Formula & Space group & Functional & Result \\
\hline
FePd$_9$Ga$_2$ & P4/mmm & DFT (r2SCAN) & number of 3d electrons per iron atom in filled states 6.3; occupied Fe 3d band center relative to the Fermi level -4.05 eV; number of 4d electrons per palladium atom in filled states 9.3; occupied Pd 4d band center relative to the Fermi level -2.79 eV; number of 4s electrons per gallium atom in filled states 1.2; occupied Ga 4s band center relative to the Fermi level -6.46 eV \\
Sr$_2$ScVO$_6$ & Fm$\bar{3}$m & DFT (r2SCAN) & number of 3d electrons per scandium atom in filled states 1.3; band center ε_3d − E$_{VBM}$ of occupied Sc states -2.87 eV; number of 3d electrons per vanadium atom in filled states 2.8; band center ε_3d − E$_{VBM}$ of occupied V states -3.91 eV; number of 2p electrons per oxygen atom in filled states 5.0; band center ε_2p − E$_{VBM}$ of occupied O states -2.26 eV \\
BaMnP$_2$O$_7$ & P$\bar{1}$ & r²SCAN+U & number of 2p electrons per oxygen atom in filled states 5.1; band center ε_2p − E$_{VBM}$ of occupied O states -3.83 eV \\
SrLuIO$_6$ & P$\bar{3}$1c & DFT (r2SCAN) & number of 5d electrons per lutetium atom in filled states 1.1; band center ε_5d − E$_{VBM}$ of occupied Lu states -2.69 eV; number of 4f electrons per lutetium atom in filled states 14; band center ε_4f − E$_{VBM}$ of occupied Lu states -1.63 eV; number of 5p electrons per iodine atom in filled states 1.4; band center ε_5p − E$_{VBM}$ of occupied I states -5.84 eV \\
Tl$_2$Ag$_2$MnO$_6$ & C2/m & DFT (r2SCAN) & number of 6s electrons per thallium atom in filled states 0.8; band center ε_6s − E$_{VBM}$ of occupied Tl states -5.99 eV; number of 6p electrons per thallium atom in filled states 0.7; band center ε_6p − E$_{VBM}$ of occupied Tl states -4.01 eV; number of 4d electrons per silver atom in filled states 9.7; band center ε_4d − E$_{VBM}$ of occupied Ag states -2.60 eV \\
Y2PtAu3 & Pmm2 & DFT (r2SCAN) & number of 4d electrons per yttrium atom in filled states 2.0; occupied Y 4d band center relative to the Fermi level -2.90 eV; number of 5d electrons per platinum atom in filled states 9.1; occupied Pt 5d band center relative to the Fermi level -2.94 eV; number of 5d electrons per gold atom in filled states 9.7; occupied Au 5d band center relative to the Fermi level -4.73 eV \\
YCoSb2 & P4/nmm & DFT (r2SCAN) & number of 4d electrons per yttrium atom in filled states 2.2; occupied Y 4d band center relative to the Fermi level -2.81 eV; number of 3d electrons per cobalt atom in filled states 8.0; occupied Co 3d band center relative to the Fermi level -2.00 eV; number of 5s electrons per antimony atom in filled states 1.6; occupied Sb 5s band center relative to the Fermi level -9.83 eV \\
BaCaCuO$_3$ & C2/m & r²SCAN+U & number of 5p electrons per barium atom in filled states 5.8; band center ε_5p − E$_{VBM}$ of occupied Ba states -11.41 eV; number of 3d electrons per copper atom in filled states 9.3; band center ε_3d − E$_{VBM}$ of occupied Cu states -4.00 eV; number of 2p electrons per oxygen atom in filled states 5.3; band center ε_2p − E$_{VBM}$ of occupied O states -2.17 eV \\
C9H11Cu2N15 & P-1 & r²SCAN+rVV10 & number of 3d electrons per copper atom in filled states 9.3; band center ε_3d − E$_{VBM}$ of occupied Cu states -2.31 eV; number of 2p electrons per carbon atom in filled states 2.7; band center ε_2p − E$_{VBM}$ of occupied C states -5.35 eV; number of 2p electrons per nitrogen atom in filled states 3.4; band center ε_2p − E$_{VBM}$ of occupied N states -5.13 eV \\
Sr$_5$Sb$_3$ & P6$_3$/mcm & r²SCAN+rVV10 & number of 5s electrons per antimony atom in filled states 1.8; occupied Sb 5s band center relative to the Fermi level -9.20 eV; number of 5p electrons per antimony atom in filled states 4.9; occupied Sb 5p band center relative to the Fermi level -2.34 eV \\
Au$_7$In$_2$Bi & Cmmm & DFT (r2SCAN) & number of 6s electrons per bismuth atom in filled states 2.0; occupied Bi 6s band center relative to the Fermi level -11.10 eV; number of 6p electrons per bismuth atom in filled states 3.2; occupied Bi 6p band center relative to the Fermi level -3.33 eV \\
BaSrZnIn & F$\bar{4}$3m & DFT (r2SCAN) & number of 5p electrons per indium atom in filled states 3.3; occupied In 5p band center relative to the Fermi level -0.81 eV \\
Zr2CoRh & Pmc21 & DFT (r2SCAN) & number of 4d electrons per zirconium atom in filled states 3.0; occupied Zr 4d band center relative to the Fermi level -2.38 eV; number of 3d electrons per cobalt atom in filled states 7.9; occupied Co 3d band center relative to the Fermi level -1.79 eV; number of 4d electrons per rhodium atom in filled states 8.3; occupied Rh 4d band center relative to the Fermi level -3.06 eV \\
TiCoZn & Cmcm & DFT (r2SCAN) & number of 3d electrons per titanium atom in filled states 3.0; occupied Ti 3d band center relative to the Fermi level -1.77 eV; number of 3d electrons per cobalt atom in filled states 8.0; occupied Co 3d band center relative to the Fermi level -1.82 eV; number of 3d electrons per zinc atom in filled states 9.9; occupied Zn 3d band center relative to the Fermi level -7.46 eV \\
Fr$_3$CrF$_7$ & Pbam & r²SCAN+U & number of 3d electrons per chromium atom in filled states 3.7; band center ε_3d − E$_{VBM}$ of occupied Cr states -3.53 eV; number of 2p electrons per fluorine atom in filled states 5.6; band center ε_2p − E$_{VBM}$ of occupied F states -2.84 eV \\
ordered Sr$_3$In$_{1.5}$Al$_{0.5}$ & P2$_1$/m & DFT (r2SCAN) & number of 5s electrons per indium atom in filled states 1.6; occupied In 5s band center relative to the Fermi level -5.13 eV; number of 5p electrons per indium atom in filled states 3.0; occupied In 5p band center relative to the Fermi level -1.17 eV; number of 3p electrons per aluminum atom in filled states 3.2; occupied Al 3p band center relative to the Fermi level -0.93 eV \\
TiMoSn$_4$ & I4/mcm & DFT (r2SCAN) & number of 5p electrons per tin atom in filled states 2.6; occupied Sn 5p band center relative to the Fermi level -3.10 eV \\
K$_6$HBr$_3$Cl$_2$ & C2/m & r²SCAN+rVV10 & number of 3p electrons per potassium atom in filled states 6.0; band center ε_3p − E$_{VBM}$ of occupied K states -12.70 eV; number of 1s electrons per hydrogen atom in filled states 1.6; band center ε_1s − E$_{VBM}$ of occupied H states -0.04 eV; number of 4p electrons per bromine atom in filled states 5.8; band center ε_4p − E$_{VBM}$ of occupied Br states -1.75 eV \\
Y$_2$Pt$_2$Sn & Cmmm & DFT (r2SCAN) & number of 4d electrons per yttrium atom in filled states 2.0; occupied Y 4d band center relative to the Fermi level -2.89 eV; number of 5d electrons per platinum atom in filled states 9.0; occupied Pt 5d band center relative to the Fermi level -3.52 eV; number of 5s electrons per tin atom in filled states 1.4; occupied Sn 5s band center relative to the Fermi level -7.70 eV \\
Ca4PtIn & C2/c & DFT (r2SCAN) & number of 5d electrons per platinum atom in filled states 9.4; occupied Pt 5d band center relative to the Fermi level -3.38 eV; number of 5s electrons per indium atom in filled states 1.7; occupied In 5s band center relative to the Fermi level -5.30 eV; number of 5p electrons per indium atom in filled states 3.7; occupied In 5p band center relative to the Fermi level -1.23 eV \\
Y$_3$Zn$_2$In$_4$ & C2/m & DFT (r2SCAN) & number of 4d electrons per yttrium atom in filled states 2.3; occupied Y 4d band center relative to the Fermi level -1.93 eV; number of 3d electrons per zinc atom in filled states 9.9; occupied Zn 3d band center relative to the Fermi level -7.54 eV; number of 5s electrons per indium atom in filled states 1.1; occupied In 5s band center relative to the Fermi level -6.22 eV \\
Zr4Pt2O & Fd-3m & DFT (r2SCAN) & number of 4d electrons per zirconium atom in filled states 2.9; occupied Zr 4d band center relative to the Fermi level -2.77 eV; number of 5d electrons per platinum atom in filled states 8.8; occupied Pt 5d band center relative to the Fermi level -4.31 eV; number of 2p electrons per oxygen atom in filled states 4.9; occupied O 2p band center relative to the Fermi level -7.11 eV \\
Tl2(IO3)3 & P-1 & DFT (r2SCAN) & number of 6s electrons per thallium atom in filled states 1.6; band center ε_6s − E$_{VBM}$ of occupied Tl states -2.69 eV; number of 6p electrons per thallium atom in filled states 0.6; band center ε_6p − E$_{VBM}$ of occupied Tl states -3.30 eV; number of 5p electrons per iodine atom in filled states 2.2; band center ε_5p − E$_{VBM}$ of occupied I states -5.21 eV \\
NiAs-type chromium monotelluride & P6$_3$/mmc & DFT (r2SCAN) & number of 3d electrons per chromium atom in filled states 4.9; occupied Cr 3d band center relative to the Fermi level -2.23 eV; number of 5s electrons per tellurium atom in filled states 1.8; occupied Te 5s band center relative to the Fermi level -12.10 eV; number of 5p electrons per tellurium atom in filled states 4.6; occupied Te 5p band center relative to the Fermi level -3.83 eV \\
YbIrSb & Pnma & DFT (r2SCAN) & number of 5d electrons per ytterbium atom in filled states 2.0; number of 4f electrons per ytterbium atom in filled states 13.6; occupied Yb 4f band center relative to the Fermi level -0.57 eV; number of 5d electrons per iridium atom in filled states 8.2; occupied Ir 5d band center relative to the Fermi level -2.56 eV; number of 5s electrons per antimony atom in filled states 1.3 \\
BaPd$_2$As$_2$ & P4/mmm & DFT (r2SCAN) & number of 5p electrons per barium atom in filled states 6.0; occupied Ba 5p band center relative to the Fermi level -13.61 eV; number of 4d electrons per palladium atom in filled states 9.3; occupied Pd 4d band center relative to the Fermi level -2.69 eV; number of 4s electrons per arsenic atom in filled states 1.7; occupied As 4s band center relative to the Fermi level -11.00 eV \\
C18H6Ag2N14 & P21/c & r²SCAN+rVV10 & number of 4d electrons per silver atom in filled states 9.8; band center ε_4d − E$_{VBM}$ of occupied Ag states -1.94 eV; number of 2p electrons per carbon atom in filled states 2.4; band center ε_2p − E$_{VBM}$ of occupied C states -5.95 eV; number of 2p electrons per nitrogen atom in filled states 3.4; band center ε_2p − E$_{VBM}$ of occupied N states -4.53 eV \\
Cs$_2$KIrCl$_6$ & Fm$\bar{3}$m & r²SCAN+rVV10 & number of 5p electrons per cesium atom in filled states 6.0; band center ε_5p − E$_{VBM}$ of occupied Cs states -7.36 eV; number of 3p electrons per potassium atom in filled states 6.0; band center ε_3p − E$_{VBM}$ of occupied K states -12.88 eV; number of 5d electrons per iridium atom in filled states 7.4; band center ε_5d − E$_{VBM}$ of occupied Ir states -2.10 eV \\
Sc4CoGe8 & Pmm2 & DFT (r2SCAN) & number of 3d electrons per scandium atom in filled states 1.9; occupied Sc 3d band center relative to the Fermi level -2.00 eV; number of 3d electrons per cobalt atom in filled states 8.1; occupied Co 3d band center relative to the Fermi level -1.92 eV; number of 4s electrons per germanium atom in filled states 1.4; occupied Ge 4s band center relative to the Fermi level -8.58 eV \\
LaRh$_2$IrB & P4/mmm & DFT (r2SCAN) & number of 5d electrons per iridium atom in filled states 7.9; occupied Ir 5d band center relative to the Fermi level -2.67 eV; number of 2p electrons per boron atom in filled states 2.5; occupied B 2p band center relative to the Fermi level -4.43 eV \\
La$_5$Mn$_2$B$_6$ & R$\bar{3}$m & DFT (r2SCAN) & number of 2p electrons per boron atom in filled states 2.4; occupied B 2p band center relative to the Fermi level -4.16 eV \\
Ti$_3$CuZn$_{12}$ & P4/mmm & DFT (r2SCAN) & number of 3d electrons per titanium atom in filled states 3.5; occupied Ti 3d band center relative to the Fermi level -1.27 eV; number of 3d electrons per copper atom in filled states 9.8; occupied Cu 3d band center relative to the Fermi level -3.60 eV; number of 3d electrons per zinc atom in filled states 10; occupied Zn 3d band center relative to the Fermi level -7.46 eV \\